DFT results

With r²SCAN, we obtain for U3O8(OH)2 in P-1 a square root of the per-axis mean-square displacement (MSD) of U at 0 K of 0.028 Å, a square root of the per-axis mean-square displacement (MSD) of O at 0 K of 0.065 Å and a square root of the per-axis mean-square displacement (MSD) of H at 0 K of 0.153 Å. With r²SCAN, we obtain for Zn2SiO4-V in Imma a square root of the per-axis mean-square displacement (MSD) of Zn at 0 K of 0.042 Å, a square root of the per-axis mean-square displacement (MSD) of Si at 0 K of 0.039 Å and a square root of the per-axis mean-square displacement (MSD) of O at 0 K of 0.053 Å. With r²SCAN, we obtain for SrCuCrS3 in P21/m a square root of the per-axis mean-square displacement (MSD) of Sr at 0 K of 0.044 Å, a square root of the per-axis mean-square displacement (MSD) of Cu at 0 K of 0.050 Å, a square root of the per-axis mean-square displacement (MSD) of Cr at 0 K of 0.042 Å and a square root of the per-axis mean-square displacement (MSD) of S at 0 K of 0.050 Å. Calculations on KMnSb in P4/nmm with r2SCAN+rVV10 yield a square root of the per-axis mean-square displacement (MSD) of K at 0 K of 0.063 Å, a square root of the per-axis mean-square displacement (MSD) of Mn at 0 K of 0.050 Å and a square root of the per-axis mean-square displacement (MSD) of Sb at 0 K of 0.041 Å. With r2SCAN+U+rVV10, we obtain for NiBr2 in R-3m a square root of the per-axis mean-square displacement (MSD) of Ni at 0 K of 0.046 Å and a square root of the per-axis mean-square displacement (MSD) of Br at 0 K of 0.045 Å. With r²SCAN, we obtain for Cd3BeO4 in Pmn21 a square root of the per-axis mean-square displacement (MSD) of Cd at 0 K of 0.041 Å, a square root of the per-axis mean-square displacement (MSD) of Be at 0 K of 0.061 Å and a square root of the per-axis mean-square displacement (MSD) of O at 0 K of 0.056 Å. Calculations on Sc2CrVO6 in R3 with r2SCAN+U yield a square root of the per-axis mean-square displacement (MSD) of Sc at 0 K of 0.040 Å, a square root of the per-axis mean-square displacement (MSD) of Cr at 0 K of 0.036 Å, a square root of the per-axis mean-square displacement (MSD) of V at 0 K of 0.037 Å and a square root of the per-axis mean-square displacement (MSD) of O at 0 K of 0.053 Å. Calculations on CaFe2Si4O12 in C2 with r2SCAN+U yield a square root of the per-axis mean-square displacement (MSD) of Ca at 0 K of 0.048 Å, a square root of the per-axis mean-square displacement (MSD) of Fe at 0 K of 0.039 Å, a square root of the per-axis mean-square displacement (MSD) of Si at 0 K of 0.040 Å and a square root of the per-axis mean-square displacement (MSD) of O at 0 K of 0.055 Å. Calculations on Sr2CaSnSe4 in P2/m with r2SCAN+rVV10 yield a square root of the per-axis mean-square displacement (MSD) of Sr at 0 K of 0.043 Å, a square root of the per-axis mean-square displacement (MSD) of Ca at 0 K of 0.053 Å, a square root of the per-axis mean-square displacement (MSD) of Sn at 0 K of 0.046 Å and a square root of the per-axis mean-square displacement (MSD) of Se at 0 K of 0.045 Å. Calculations on Rb3Sr2UO6 in C2/m with r2SCAN+U yield a square root of the per-axis mean-square displacement (MSD) of Rb at 0 K of 0.050 Å, a square root of the per-axis mean-square displacement (MSD) of Sr at 0 K of 0.039 Å, a square root of the per-axis mean-square displacement (MSD) of U at 0 K of 0.027 Å and a square root of the per-axis mean-square displacement (MSD) of O at 0 K of 0.060 Å. With r²SCAN, we obtain for ordered Mg0.5Zn0.5O in I-42d a square root of the per-axis mean-square displacement (MSD) of Mg at 0 K of 0.050 Å, a square root of the per-axis mean-square displacement (MSD) of Zn at 0 K of 0.042 Å and a square root of the per-axis mean-square displacement (MSD) of O at 0 K of 0.054 Å. With r2SCAN+rVV10, we obtain for BiSb2Te3 in P-3m1 a square root of the per-axis mean-square displacement (MSD) of Bi at 0 K of 0.039 Å, a square root of the per-axis mean-square displacement (MSD) of Sb at 0 K of 0.044 Å and a square root of the per-axis mean-square displacement (MSD) of Te at 0 K of 0.041 Å. With r²SCAN, we obtain for EuCuP in P63/mmc a square root of the per-axis mean-square displacement (MSD) of Eu at 0 K of 0.036 Å, a square root of the per-axis mean-square displacement (MSD) of Cu at 0 K of 0.044 Å and a square root of the per-axis mean-square displacement (MSD) of P at 0 K of 0.050 Å. With r²SCAN, we obtain for La3BS6 in Cmc21 a square root of the per-axis mean-square displacement (MSD) of La at 0 K of 0.038 Å, a square root of the per-axis mean-square displacement (MSD) of B at 0 K of 0.061 Å and a square root of the per-axis mean-square displacement (MSD) of S at 0 K of 0.053 Å. Calculations on NiPd3S4 in P42/m with r²SCAN yield a square root of the per-axis mean-square displacement (MSD) of Ni at 0 K of 0.041 Å, a square root of the per-axis mean-square displacement (MSD) of Pd at 0 K of 0.036 Å and a square root of the per-axis mean-square displacement (MSD) of S at 0 K of 0.045 Å. Calculations on cubic K2LiAlF6 in Fm-3m with r²SCAN yield a square root of the per-axis mean-square displacement (MSD) of K at 0 K of 0.055 Å, a square root of the per-axis mean-square displacement (MSD) of Li at 0 K of 0.097 Å, a square root of the per-axis mean-square displacement (MSD) of Al at 0 K of 0.045 Å and a square root of the per-axis mean-square displacement (MSD) of F at 0 K of 0.062 Å. Calculations on CuMg14AlO16 in Pmmm with r²SCAN yield a square root of the per-axis mean-square displacement (MSD) of Cu at 0 K of 0.048 Å, a square root of the per-axis mean-square displacement (MSD) of Mg at 0 K of 0.047 Å, a square root of the per-axis mean-square displacement (MSD) of Al at 0 K of 0.049 Å and a square root of the per-axis mean-square displacement (MSD) of O at 0 K of 0.051 Å. With r2SCAN+rVV10, we obtain for SnB2O3F2 in P31m a square root of the per-axis mean-square displacement (MSD) of Sn at 0 K of 0.038 Å, a square root of the per-axis mean-square displacement (MSD) of B at 0 K of 0.050 Å, a square root of the per-axis mean-square displacement (MSD) of O at 0 K of 0.052 Å and a square root of the per-axis mean-square displacement (MSD) of F at 0 K of 0.057 Å. Calculations on Pd3Si in Pnma with r²SCAN yield a square root of the per-axis mean-square displacement (MSD) of Pd at 0 K of 0.037 Å and a square root of the per-axis mean-square displacement (MSD) of Si at 0 K of 0.048 Å. Calculations on Sr3BiAlO6 in P21/c with r²SCAN yield a square root of the per-axis mean-square displacement (MSD) of Sr at 0 K of 0.038 Å, a square root of the per-axis mean-square displacement (MSD) of Bi at 0 K of 0.032 Å, a square root of the per-axis mean-square displacement (MSD) of Al at 0 K of 0.042 Å and a square root of the per-axis mean-square displacement (MSD) of O at 0 K of 0.059 Å. Calculations on Ba2Sc2O5 in Ima2 with r²SCAN yield a square root of the per-axis mean-square displacement (MSD) of Ba at 0 K of 0.036 Å, a square root of the per-axis mean-square displacement (MSD) of Sc at 0 K of 0.042 Å and a square root of the per-axis mean-square displacement (MSD) of O at 0 K of 0.061 Å. With r²SCAN, we obtain for KPO3NH3 in P21/c a square root of the per-axis mean-square displacement (MSD) of K at 0 K of 0.061 Å, a square root of the per-axis mean-square displacement (MSD) of P at 0 K of 0.048 Å, a square root of the per-axis mean-square displacement (MSD) of O at 0 K of 0.068 Å, a square root of the per-axis mean-square displacement (MSD) of N at 0 K of 0.064 Å and a square root of the per-axis mean-square displacement (MSD) of H at 0 K of 0.126 Å. Calculations on MoAl12 in Im-3 with r²SCAN yield a square root of the per-axis mean-square displacement (MSD) of Mo at 0 K of 0.031 Å and a square root of the per-axis mean-square displacement (MSD) of Al at 0 K of 0.054 Å.